Calculated properties

[r2SCAN+U] Ni2BiSbO6 (space group R3): E_above_hull = 63 meV atom⁻¹, theoretical density = 7.58 g/cm^3, SOC-corrected formation energy = -1.344 eV atom⁻¹
[r2SCAN+U] Co3La2BaO9 (space group P-1): E_above_hull = 37 meV atom⁻¹, theoretical density = 6.80 g/cm^3
[r2SCAN+U] TiTaV2O6 (space group P1): E_above_hull = 22 meV atom⁻¹, theoretical density = 6.42 g/cm^3, SOC-corrected formation energy = -2.794 eV atom⁻¹
[r2SCAN+rVV10] GaSc3Te6 (space group Cmc2_1): E_above_hull = 108 meV atom⁻¹, E_coh = 4.14 eV atom⁻¹, theoretical density = 5.59 g/cm^3, SOC-corrected formation energy = -1.064 eV atom⁻¹
[DFT-r2SCAN] K3EuSi3O10H2 (space group Pnma): E_above_hull = 0.0 meV atom⁻¹, E_coh = 5.31 eV atom⁻¹, theoretical density = 3.21 g/cm^3
[r2SCAN+rVV10] Ra3Si4P6 (space group P2_1/m): E_above_hull = 0.0 meV atom⁻¹, E_coh = 4.27 eV atom⁻¹, theoretical density = 4.96 g/cm^3, SOC-corrected formation energy = -0.763 eV atom⁻¹
[DFT-r2SCAN] WZr3N6 (space group Cmc2_1): E_above_hull = 0.0 meV atom⁻¹, E_coh = 6.80 eV atom⁻¹, theoretical density = 7.20 g/cm^3, SOC-corrected formation energy = -1.414 eV atom⁻¹
[DFT-r2SCAN] La2CrO2Se2 (space group P-1): E_above_hull = 7 meV atom⁻¹, E_coh = 5.80 eV atom⁻¹, theoretical density = 6.12 g/cm^3
[r2SCAN+rVV10] NdTlBr4 (space group C2/c) (remark: 4f levels left out): E_above_hull = 102 meV atom⁻¹, theoretical density = 4.78 g/cm^3, SOC-corrected formation energy = -1.665 eV atom⁻¹
[DFT-r2SCAN] Ba6RhSn2 (space group P21/c): E_above_hull = 33 meV atom⁻¹, E_coh = 3.24 eV atom⁻¹, theoretical density = 4.77 g/cm^3, SOC-corrected formation energy = -0.554 eV atom⁻¹
[r2SCAN+U] CoZnO3 (space group C2/c): E_above_hull = 164 meV atom⁻¹, theoretical density = 5.73 g/cm^3
[DFT-r2SCAN] Kurrol's salt (sodium metaphosphate) (space group P2_1/c): E_above_hull = 7 meV atom⁻¹, E_coh = 5.00 eV atom⁻¹, theoretical density = 2.64 g/cm^3; vs experiment: density 2.5 g/cm³ (Kurrol's salt, monoclinic, single crystal, pycnometry or flotation)
[DFT-r2SCAN] SrRbH2F (space group P4/mmm): E_above_hull = 70 meV atom⁻¹, E_coh = 3.12 eV atom⁻¹, theoretical density = 2.97 g/cm^3
[r2SCAN+rVV10] Sc2ErRb3Se6 (space group C2/m) (remark: 4f levels left out): E_above_hull = 4 meV atom⁻¹, theoretical density = 4.90 g/cm^3
[r2SCAN+rVV10] ZrPbK2S4 (space group P2/m): E_above_hull = 7 meV atom⁻¹, E_coh = 4.37 eV atom⁻¹, theoretical density = 4.11 g/cm^3, SOC-corrected formation energy = -1.435 eV atom⁻¹
[DFT-r2SCAN] BaEuCu2Te2F2 (space group P4mm): E_above_hull = 42 meV atom⁻¹, E_coh = 4.38 eV atom⁻¹, theoretical density = 6.82 g/cm^3, SOC-corrected formation energy = -2.082 eV atom⁻¹
[r2SCAN+U] iron orthoniobate (space group Pna2_1): E_above_hull = 20 meV atom⁻¹, theoretical density = 5.37 g/cm^3
[DFT-r2SCAN] Rb2KIrF6 (space group C2/m): E_above_hull = 0.0 meV atom⁻¹, E_coh = 4.00 eV atom⁻¹, theoretical density = 4.81 g/cm^3, SOC-corrected formation energy = -2.532 eV atom⁻¹
[r2SCAN+rVV10] C14H12ClN5 (space group P-1): E_above_hull = 264 meV atom⁻¹, E_coh = 5.03 eV atom⁻¹, theoretical density = 1.48 g/cm^3
[DFT-r2SCAN] Zn2BaK2O4 (space group C2/m): E_above_hull = 49 meV atom⁻¹, E_coh = 3.79 eV atom⁻¹, theoretical density = 4.20 g/cm^3
[r2SCAN+rVV10] AuK5O2Te (space group P4/mmm): E_above_hull = 0.0 meV atom⁻¹, E_coh = 3.06 eV atom⁻¹, theoretical density = 3.50 g/cm^3, SOC-corrected formation energy = -1.211 eV atom⁻¹
[r2SCAN+U] NiFePa2O8 (space group I-4): E_above_hull = 92 meV atom⁻¹, theoretical density = 8.15 g/cm^3, SOC-corrected formation energy = -2.802 eV atom⁻¹
[r2SCAN+rVV10] CuGaF6 (space group C2/m): E_above_hull = 76 meV atom⁻¹, E_coh = 3.81 eV atom⁻¹, theoretical density = 4.56 g/cm^3
[DFT-r2SCAN] Sr2YSbO6 (space group P21/c): E_above_hull = 0.0 meV atom⁻¹, E_coh = 5.67 eV atom⁻¹, theoretical density = 5.69 g/cm^3, SOC-corrected formation energy = -2.940 eV atom⁻¹